| compound | symmetry | case | method | work function [eV] |
|---|---|---|---|---|
| AgCl6InK(100) surface | C2 | film 10.4 angstroms in thickness | HSE06 | 6.8 |
| PrMgGe | P4/nmm | (001) surface | r2SCAN | 2.8 |
| YAgCuIn | F-43m | (110) surface, 4.8 Å film | HSE06 | 3.5 |
| GeHf6Sn2(10-10) surface | P-62m | film 13.1 angstroms in thickness | r2SCAN | 4.0 |
| TlCaN | P4/nmm | (113) surface | r2SCAN | 4.3 |
| VW(111) surface | Fd-3m | - | PBEsol | 4.0 |
| orthorhombic CuS | Cmcm | (001) surface, ending in Cu over S | r2SCAN | 3.7 |
| Ni2VZn(110) surface | P4/mmm | film 9.0 angstroms in thickness | HISS | 4.4 |
| AsCuEu(10-11) surface | P63/mmc | Eu-terminated, with Cu beneath | r2SCAN | 2.5 |
| Ac2InTe(210) surface | P4/mmm | - | r2SCAN | 3.1 |
| NbO8Ti3(001) surface | P2/m | O-terminated, with Nb beneath | r²SCAN+U | 4.5 |
| FeGaHfRh(111) surface | F-43m | Fe-terminated, with Ga beneath | r2SCAN | 3.7 |
| KMoO3(211) surface | Pm-3m | - | r²SCAN+rVV10 | 3.6 |
| Ba2Ca2Ni3C5 | C2/m | (20-1) surface, ending in NiC over Ba | r2SCAN | 3.3 |
| Mg3OSc6(0001) surface | R-3m | terminated by 3 Sc, with Sc3Mg3 beneath | r2SCAN | 3.7 |
| Be4Cu2IrPt(100) surface | I4/mmm | - | r2SCAN | 4.4 |
| AlNY3(111) surface | Pm-3m | N-terminated, with Y3Al beneath | r2SCAN | 4.2 |
| As4CdIn2Pb(110) surface | I-42m | - | r²SCAN+rVV10 | 4.7 |
| IrMgNi(011) surface | Imma | Ni2Ir-terminated, with Mg beneath | r2SCAN | 5.2 |
| Sc4Zr5(101) surface | I4/mmm | film 8.1 angstroms in thickness | r2SCAN | 3.3 |
| Ca2LaAg2Ge2 | R-3m | (11-20) surface, 6.8 Å film | PBEsol | 3.3 |
| Ca2PtRhZn(010) surface | Imm2 | Ca-terminated, with RhPtZn beneath | r2SCAN | 2.2 |
| Mg4Mn6O15Rb(310) surface | Im-3m | terminated by MnO2 (out of Mn2O2), with O beneath | r2SCAN | 4.1 |
| AgIn4La5(110) surface | P4/mmm | film 10.4 angstroms in thickness | PBEsol | 2.9 |